DFT results

monoclinic Cl5 Pa1 Rb1 (space group C2/c) was studied in r2SCAN+rVV10, where its electron density-of-states effective mass equals 16 mₑ, its conduction band effective density of states N$_c$ at 300 K equals 1.6e+21 cm^-3, its energy offset of the next same-spin conduction band equals 0.11 eV, its effective hole mass for density of states calculations equals 28 mₑ, its effective density of states in the valence band at 300 K equals 3.8e+21 cm^-3 and its separation of the two highest valence bands in the VBM spin channel equals 2.79 eV.
monoclinic Al6 As6 Ga3 In1 Sb4 (space group C2) was studied in HSE, where its density equals 4.563 g/cm³, its mean nearest-neighbour distance equals 2.538 Å, its lattice parameter a equals 5.916 Å, its lattice parameter b equals 29.58 Å, its cell length c equals 5.916 Å and its β (conventional cell) equals 90.00 deg.
orthorhombic Cd2 O4 Pt1 (space group Pbam) was studied in r²SCAN, where its E_above_hull equals 0.0 meV/atom, its cohesive energy of the solid equals 3.80 eV per atom, its density equals 9.37 g/cm³ and its formation energy with SOC equals -1.070 eV per atom.
Within r2SCAN + SOC, electrons in Pb3ZrTi2O9 (space group Pmm2) is found to have a Seebeck coefficient at 900 K and a carrier concentration of 1e+18 cm⁻³ of -723 uV/K, a Seebeck coefficient at 900 K and a carrier concentration of 1e+19 cm⁻³ of -525 uV/K, a Seebeck coefficient at 900 K and a carrier concentration of 1e+20 cm⁻³ of -326 uV/K and a Seebeck coefficient at 900 K and a carrier concentration of 1e+21 cm⁻³ of -130 uV/K.
tetragonal Fe2 Pt1 (space group I4$_1$/amd) was studied in r²SCAN (remark: elastically unstable), where its density equals 12.7 g/cm³.
Within HSEsol, triclinic Br5 Cs1 Ge2 (space group P1) is found to have a magnetization M of 0.00 μ_B/atom.
A Sb-for-Ge substitution in tetragonal Ge1 Hf3 O8 (space group I-42m) was studied in r2SCAN with HSE06 band edges, where its E$_{ZPL}$ (hole capture, initial charge -1) equals 3.87 eV, its relaxation energy for hole capture in charge state -1 equals 1.15 eV, its average phonon energy for hole capture in charge state -1 equals 68 meV, its Huang–Rhys factor S (lower bound, hole capture, q = -1) equals 16.9, its classical hole capture barrier (q = -1) equals 1.62 eV and its vertical emission energy for radiative hole capture by the -1 state equals 2.73 eV.
Within r2SCAN+rVV10, tetragonal Al1 Be1 Ta4 (space group I422) is found to have a magnetization M of 0.00 μ_B/atom.
Te3As4 (space group R-3m) (+1.2% biaxial strain in the (0001) plane) was studied in rev-vdW-DF2, where its volume per atom equals 26.2 Å³/atom.
hexagonal As4 Ru6 Y1 (space group P-6m2) was studied in r²SCAN, where its Y 4d partial density of states at the Fermi level per eV per Y atom equals 0.25, its Ru 4d partial density of states at the Fermi level per eV per Ru atom equals 0.60, its As 4s partial density of states at the Fermi level per eV per As atom equals 0.037 and its As 4p partial density of states at the Fermi level per eV per As atom equals 0.14.
P-type transport in trigonal O6 Sr1 Te1 Zr1 (space group P-31c) was studied in HSE06 + SOC, where its Seebeck coefficient at 900 K and a carrier concentration of 1e+18 cm⁻³ equals 852 uV/K, its Seebeck coefficient at 900 K and a carrier concentration of 1e+19 cm⁻³ equals 654 uV/K, its Seebeck coefficient at 900 K and a carrier concentration of 1e+20 cm⁻³ equals 456 uV/K and its Seebeck coefficient at 900 K and a carrier concentration of 1e+21 cm⁻³ equals 259 uV/K.
Within PBEsol+DMFT at 600 K with U = 6.5 eV and a fixed double counting, paramagnetic, monoclinic Ni1 Pd3 Se1 (space group P2$_1$) (u: 6.5, double counting: fixed, bands: pbesol, kelvin: 600) is found to have a gap in the paramagnetic DMFT spectral function of 0.0 eV, an effective mass enhancement from dynamical mean-field theory of 1.58, a γ per formula unit (DMFT) of 11.6 mJ/(mol K²), a maximum persistent local magnetic moment along one axis in the paramagnetic state (DMFT) of 0.32 μB and a largest DMFT instantaneous local moment m$_{inst}$ along the spin quantisation axis of 1.03 μB.
Within r2SCAN+U, monoclinic Cu1 Ge2 O6 Zn1 (space group C2/c) is found to have an E_above_hull of 47 meV/atom and a density of 5.43 g/cm³.
Within r²SCAN, tetragonal Cu4 Ga1 Ge3 La2 (space group P-4m2) (remark: metallic, and in good metals electrons carry most of the heat) is found to have a bulk/shear modulus ratio of 1.85, a longitudinal sound velocity of 4.80 km s⁻¹, a v$_t$ of 2.69 km s⁻¹, a Debye sound velocity v$_D$ of 2.99 km s⁻¹, a Debye temperature T$_D$ of 340 K and an amorphous limit of the lattice thermal conductivity of 0.82 W m⁻¹ K⁻¹.
rhombohedral F6 Pd1 Zr1 (space group R-3) was studied in r2SCAN+rVV10, where its elongation of the Wulff polyhedron equals 1.09, its ECS flatness equals 1, its fraction of the Wulff shape covered by the predominant {hkl} family equals 66 %, its average surface energy of the equilibrium crystal shape equals 0.54 J/m², its formation energy at a particle size of 5 nm equals -2.963 eV per atom and its Wulff shape sphericity Ψ equals 0.90.
Within r2SCAN+rVV10, orthorhombic Br1 Cr2 I1 S2 (space group Pmm2) (at 600 K) is found to have a median mean free path of heat-carrying phonons of 13 nm, a median heat-carrier speed of 2.3 km s⁻¹ and a thermal-conductivity-weighted median phonon lifetime of 6.7 ps.
tetragonal ordered Hg$_{0.8}$Cd$_{0.2}$Te (space group I-4m2) was studied in PET-OMAD-S (machine-learned potential), where its volume per atom equals 34.6 Å³/atom.
orthorhombic Ag5 Ca2 Pt5 (space group Pmmm) was studied in r²SCAN, where its imaginary dielectric function ε$_2$ (interband only) at 0.5 eV equals 25, its imaginary dielectric function ε$_2$ (interband only) at 0.75 eV equals 19, its imaginary dielectric function ε$_2$ (interband only) at 1 eV equals 25, its imaginary dielectric function ε$_2$ (interband only) at 1.25 eV equals 29, its imaginary dielectric function ε$_2$ (interband only) at 1.5 eV equals 28 and its imaginary dielectric function ε$_2$ (interband only) at 2 eV equals 20.
triclinic Nb1 O10 V3 (space group P1) (at 3 GPa) was studied in HSE, where its calculated E$_g$^dir equals 3.122 eV.
Within r2SCAN with HSE06 band edges, a Mo antisite on the Te site in monoclinic Mo1 O7 Te1 Zn2 (space group P2$_1$) (in the growth that favours it most) is found to have an E$_{form}$ at the VBM (q = +2) of -2.98 eV, an E$_{form}$ at the VBM (q = 0) of 3.05 eV, an E$_{form}$ at the VBM (q = -1) of 7.26 eV, an E$_{form}$ at the VBM (q = -2) of 12.23 eV and an E$_{form}$ at the VBM (q = -3) of 17.08 eV.
tetragonal Cu2 Ra1 S2 (space group I4/mmm) was studied in r²SCAN, where its m$_n$* parallel to the (001) plane equals 0.26 mₑ and its c-axis electron effective mass equals 4.4 mₑ.
Within r²SCAN, KZnB3O6 (space group P-1) is found to have a C$_{44}$ of 27.8 GPa, a C$_{55}$ of 52.5 GPa, a C$_{66}$ of 36.9 GPa, a C$_{14}$ of 13.2 GPa, a C$_{15}$ of 34.4 GPa and a C$_{16}$ of 25.0 GPa.
monoclinic Br6 Cd1 Pd1 Rb1 (space group C2) was studied in r2SCAN+rVV10 shifted to the HSE06 gap, where its n$_∞$ equals 2.06, its optical dielectric constant equals 4.22, its refractive index at 589 nm equals 2.24, its long-wavelength Δn equals 0.111, its birefringence Δn at 589 nm equals 0.131 and its photon energy hν at the 1 per micron onset of direct absorption equals 1.67 eV.
The 193Ir Mössbauer spectrum of cubic Ir1 La4 Zn1 (space group F-43m) was studied in r²SCAN, where its chemical isomer shift of Ir relative to iridium metal equals 2.86 mm/s.
Within r²SCAN, tetragonal Co2 Nb1 Ti1 (space group P4/mmm) is found to have a λ$_{dip}$ (reflectance) of 530 nm and a reflectance at the local minimum of the reflection spectrum of 49 %.
Within r2SCAN+rVV10, monoclinic As1 Bi2 N1 Sr6 (space group P2$_1$/c) is found to have a C$_{46}$ of 2.5 GPa.
Within HSE, monoclinic Br6 Ru1 Se2 (space group C2/m) is found to have a calculated minimum direct band gap of 2.28 eV and a calculated band gap in the presence of spin-orbit coupling of 1.92 eV.
rhombohedral K2 Np3 S8 Sn1 (space group R3m) was studied in r2SCAN+rVV10, where its formation energy from the elements equals -1.52 eV per atom.
hexagonal Ti$_2$AlC(0001) deposited on tetragonal HfH$_2$(101) was studied in r2SCAN+rVV10, where its interfacial work of separation equals 3.39 J/m², its shortest nearest-neighbour distance across the interface equals 1.96 Å and its Φ(Ti$_2$AlC) − Φ(HfH$_2$) equals 1.01 eV.
rhombohedral Co1 Ga1 In2 La6 (space group R-3) was studied in r²SCAN, where its average spin moment per Co atom including induced moments equals 1.33 μB.
Within r2SCAN+U, Li4V2F9 (space group P-3c1) is found to have a Bader partial charge averaged over Li sites of 0.92 e, a Bader partial charge averaged over V sites of 1.86 e and a Bader partial charge averaged over F sites of -0.82 e.
tetragonal Ca2 F7 K3 (space group I4/mmm) was studied in HSE, where its calculated energy band gap equals 8.11 eV.